ZnNiPtO4 [Imma] / r2SCAN+U / TCW: -7.3 K
BaSrBiFeO6 [F-43m] / r²SCAN / TCW: -621 K
NaGd3Ti2Sb2O14 [C2/m] / r²SCAN / TCW: -12 K
Gd2H2Br3Cl [P3m1] / r2SCAN+rVV10 / TCW: -18 K
cubic iron germanide / r²SCAN (remark: With all its spins parallel, the crystal lies 16 meV per spin above this order in r2SCAN, which is far more than in the model. So its spins don't follow the model, and none of these values can be relied on) / TCW: 450 K; vs expt.: FeGe (CoSn type (B35), P6/mmm): Curie-Weiss temperature = 220 K
Sc3Mg2Ni2 [Cmmm] / r²SCAN / TCW: 80 K / bandwidth of the spin-wave dispersion: 183 meV
Sc6Cu2Al [Immm] / r²SCAN / TCW: 8.7 K
Li2MnO2 [P-3m1] / r2SCAN+U / TCW: -114 K
A15 Ti3Pd / r²SCAN / TCW: 94 K
Fe2IrO6 [P42/mnm] / r²SCAN / TCW: 687 K
Mn2NbV3O12 [Pm] / r2SCAN+U / TCW: 47 K
CoPdZn2 [P4/mmm] / r²SCAN / TCW: 304 K
Cs3WF6 [P4/mnc] / r2SCAN+U / TCW: -0.32 K
V6CrAl2 [P-3m1] / r²SCAN / TCW: -768 K
YCoP [P63/mmc] / r²SCAN / TCW: 194 K
Cs2KFeF6 [Fm-3m] / r2SCAN+U / TCW: -0.95 K
Mn5OF11 [P1] / r2SCAN+U / TCW: 243 K
Y8Pd2Zn [C2/m] / r²SCAN / TCW: 26 K
Mn3In2Sb3O14 [C2/m] / r2SCAN+U / TCW: -6.9 K
Cu3(SeO3)2I2 [C2/m] / r2SCAN+U+rVV10 / TCW: -356 K
Fr2LiCrF6 [P-3m1] / r2SCAN+U / TCW: -0.36 K
LiAc3Fe2O9 [P-3m1] / r²SCAN / TCW: 602 K
Eu3Pt2 [R-3] / r2SCAN+U / TCW: 82 K
KCu4MgV3O13 [P21/m] / r2SCAN+U / TCW: -37 K
K5TcO4F2 [Amm2] / r²SCAN / TCW: -4.9 K
cubic perovskite BaVO3 / r²SCAN / TCW: 646 K
KCrTeO6 [P312] / r²SCAN / TCW: -14 K
Hf2TiFe3 [P4/mmm] / r²SCAN / TCW: 184 K
VIr2Zn2 [Cmmm] / r²SCAN / TCW: 234 K
CaMn2As2 [I4/mmm] / r²SCAN / TCW: -2840 K
BaSc2P2 [P-3m1] / r²SCAN (remark: The state that began with all its spins parallel has moments of quite other sizes, and lies 11 meV per spin above this order in r2SCAN+rVV10, which is far more than in the model. So its spins don't follow the model, and none of these values can be relied on) / TCW: 148 K